DFT results

| formula | symmetry | case | method | remark | result |
|---|---|---|---|---|---|
| Mg3Zn3Se4Te2 | P3m1 | - | r²SCAN+rVV10 | - | directionally averaged hole effective mass (harmonic mean) 0.335 mₑ |
| AlSbSiS | P3m1 | - | rev-vdW-DF2 | doubtful | directionally averaged hole effective mass (harmonic mean) 0.213 mₑ |
| C₁₀H₂₄Cu₂N₄O₈ | P1̄ | - | DFT-LDA | not the ground state; doubtful | directionally averaged hole effective mass (harmonic mean) 2.489 mₑ |
| HgZn₅S₆ | P3m1 | - | DFT (PBEsol) | - | directionally averaged hole effective mass (harmonic mean) 0.492 mₑ; G_VRH 29.78 GPa; E_Hill 78.82 GPa; C11 113.0 GPa; C12 56.11 GPa |
| C₅FeO₅ | C2/c | biaxially strained by +2% in the (001) plane, cell otherwise fixed | HISS | doubtful | directionally averaged hole effective mass (harmonic mean) 7.547 mₑ |
| BrI | Cmcm | biaxial ε∥ = -1%, (001) plane | rSCAN | doubtful | directionally averaged hole effective mass (harmonic mean) 1.458 mₑ |
| Li₂MgBeN₂ | R3m | - | PBEsol+SOC | - | directionally averaged hole effective mass (harmonic mean) 0.763 mₑ |
| Sc4AlN5 | Immm | - | r2SCAN meta-GGA | - | directionally averaged hole effective mass (harmonic mean) 0.383 mₑ |
| ordered Rb₀.₅Na₀.₅BeP | P4mm | - | r2SCAN meta-GGA | doubtful | directionally averaged hole effective mass (harmonic mean) 0.452 mₑ |
| CoRhAs2S2 | P21 | - | revTPSS | doubtful | directionally averaged hole effective mass (harmonic mean) 0.453 mₑ |
| ordered AgAlS₁.₅Te₀.₅ | C2 | - | SCAN | doubtful | directionally averaged hole effective mass (harmonic mean) 1.402 mₑ |
| Mg₂ZnBN₃ | P6₃/mmc | - | MN12-L | - | directionally averaged hole effective mass (harmonic mean) 0.399 mₑ |